DFT results

Q: What does HSE06+D3(BJ) give for C4Se6 (P21/c) (remark: doubtful: it includes the strain energy of another functional's geometry)?
A: The E_form is 0.63 eV per atom.

Q: What does DFT-HSE06 give for CeNiCd (P-62m, #189)?
A: The E_form is -0.28 eV per atom.

Task: estimate the r2SCAN+U result for Bi4MnFe3O12 (P1, #1).
Answer: E_form -1.56 eV per atom

Task: estimate the r2SCAN+rVV10 result for Cu2HgSiS4 (Pc).
Answer: E_form -0.54 eV per atom

Task: estimate the r2SCAN+rVV10 result for LiTl3U2Se6 (C2/m).
Answer: E_form -1.15 eV per atom

Task: estimate the DFT-r2SCAN result for U2PtAl3 (P63/mmc, #194).
Answer: E_form -0.60 eV per atom

Task: estimate the DFT-PBEsol result for Cu2ZnBr4 (P-42m, #111).
Answer: E_form -0.63 eV per atom

Q: What does r2SCAN+rVV10 give for LiSrPaSe4 (Imma)?
A: The E_form is -1.71 eV per atom.

Task: estimate the PBEsol+D3(BJ) result for Na2Ga2S2TeSe (Pm, #6) (remark: doubtful: it includes the strain energy of another functional's geometry).
Answer: E_form -0.65 eV per atom

Task: estimate the MACE-MPA-0 (machine-learned potential) result for Co7AgNi2 (P3m1, #156).
Answer: E_form 0.12 eV per atom

Task: estimate the r2SCAN+rVV10 result for CsPbInBr4 (I4mm, #107).
Answer: E_form -1.17 eV per atom

Q: What does DFT-r2SCAN give for Pd13Te3 (Fd-3m, #227)?
A: The E_form is -0.22 eV per atom.

Q: What does DFT-r2SCAN give for Y3RuZn2 (P4/mmm, #123)?
A: The E_form is -0.41 eV per atom.

Q: What does DFT-r2SCAN give for MgCd2O3 (P-3m1, #164)?
A: The E_form is -1.78 eV per atom.

Q: What does LAK give for Cu2MgSiS4 (Pmn21)?
A: The E_form is -0.88 eV per atom.

Q: What does PBEsol+D3(BJ) give for LiBeP (R-3m, #166)?
A: The E_form is -0.54 eV per atom.